DFT results

Crystal, Space group, Case, Theory, Remark, Result
AsBiSr4, Cmcm, -, r²SCAN, -, lowest optical phonon at the zone centre (negative if imaginary) -29.59 cm⁻¹
Co3Fe, I4/mmm, -, r²SCAN, -, field gradient Vzz (Fe) -0.06 ×10²¹ V/m²; field gradient's asymmetry (Fe) 0.00
C13H10CuN2O6, P-1, -, r²SCAN+rVV10, -, energy above hull 223 meV/atom; cohesive energy 5.20 eV/atom; density 2.02 g/cm³
C3H4AgN3, Pna21, -, r²SCAN+rVV10, -, distance to the next valence band 0.00 eV
B2Co, P63/mmc, -, PET-MAD-S 1.6 (machine-learned potential), without LO-TO splitting, highest zone-center phonon frequency 699 cm⁻¹
B12Hf, Fm-3m, -, r²SCAN, -, resistivity at 300 K 29 μΩ cm
FeNi2W, I-4m2, -, r²SCAN, -, "electrons per atom (filled shells, W 5d) 5.1; band centre from the Fermi level (filled shells, W 5d) -3.27 eV; electrons per atom (filled shells, Fe 3d) 6.8; band centre from the Fermi level (filled shells, Fe 3d) -2.36 eV; electrons per atom (filled shells, Ni 3d) 8.8; band centre from the Fermi level (filled shells, Ni 3d) -2.29 eV"
Ge9C, R3m, -0.8% uniaxial strain along [0001], r²SCAN+rVV10, -, volume 20 Å³ per atom
Ti8NiAu3, P4/mmm, -, r²SCAN, -, "sizes of spin moments (with spin-orbit coupling, Ni) 0.30 μB"
NaBa2Cu3S5, C2/m, -, r²SCAN, -, mean Bader charge (Na) 0.85 e; mean Bader charge (Ba) 1.45 e; mean Bader charge (Cu) 0.43 e; mean Bader charge (S) -1.01 e
BiGaSbSr2, Pmmn, -, HSE06, -, computed band gap with spin-orbit coupling 0.00 eV
BO3Y, Cmcm, "temperature: 300, mass of: Y, mass: 27.0", "Boltzmann equation in the hybrid HSE06, with Y's mass set to 27", -, "share of the lattice thermal conductivity that is tunnelling between modes at 300 K by the Boltzmann equation in HSE06, with one element's mass changed 7.36 %; share of the heat-carrying phonons' scattering that is by four-phonon collisions at 300 K by the Boltzmann equation in HSE06, with one element's mass changed 5.8 %; free path beyond which half of the heat is carried at 300 K by the Boltzmann equation in HSE06, with one element's mass changed 44.2 nm; lattice thermal conductivity along a at 300 K by the Boltzmann equation in HSE06, with one element's mass changed 7.57 W/(m K); lattice thermal conductivity along b at 300 K by the Boltzmann equation in HSE06, with one element's mass changed 9.19 W/(m K); lattice thermal conductivity along c at 300 K by the Boltzmann equation in HSE06, with one element's mass changed 12.48 W/(m K)"